Formula & Symmetry & Method & Result \\
\hline
PaFe$_2$Al & Fm$\bar{3}$m, #225 & r²SCAN & cell volume (16 atoms) 258.4 Å³ \\
AgCuZnSiTe$_4$ & I$\bar{4}$, #82 & PBEsol & cell volume V 440.3 Å³; number of atoms in the cell 16 \\
Ca$_3$Sn$_2$O$_7$ & Cmc2$_1$, #36 & r²SCAN & volume of the unit cell 625.4 Å³; number of atoms in the cell 48; volume per atom 13.03 Å³ \\
Ti$_2$SiGeN$_4$O$_2$ & P1, #1 & MACE-MPA-0+D3(BJ) (machine-learned potential) & unit cell volume 146.9 Å³; number of formula units Z 1; volume per atom 14.69 Å³ \\
Co$_2$RuAl & Fm$\bar{3}$m, #225 & r²SCAN & volume of the conventional unit cell (Z = 4) 197.8 Å³ \\
TiNiSi$_2$ & Pmn2$_1$, #31 & HISS+SOC & unit cell volume 100.5 Å³; number of formula units Z 2; volume per atom 12.57 Å³ \\
CuAu-ordered InGaSb$_2$ & - & r²SCAN & unit-cell volume (4 atoms) 127.8 Å³ \\
Rh$_5$AgIn$_4$ & P4/mmm, #123 & r²SCAN & cell volume (Z = 1) 162.8 Å³ \\